Simulation summary

In the lab, SiC (6H, P63mc) shows a defect level above the valence band of 0.6 eV (for Be, acceptor, second level, thermal ionisation) and a defect level above the valence band of 600 meV (for Be, 300 to 1000 K, acceptor, second of two levels, Hall data).
Q: What does r2SCAN with HSE06 band edges give for Be replacing Si (Be_Si) in 4H-SiC (site 2b at 1/3 2/3 0.25) (remark: further charges may be stable)?
A: The transition level above valence band (-1/-2) is 1.25 eV and the transition level below conduction band (-1/-2) is 1.90 eV.

Task: estimate the HSE result for Zn replacing Li (Zn_Li) in orthorhombic Li2MgBr4 (Cmmm).
Answer: transition level above valence band (+1/0) 3.94 eV, transition level below conduction band (+1/0) 1.87 eV, transition level above valence band (0/-1) 4.24 eV and transition level below conduction band (0/-1) 1.57 eV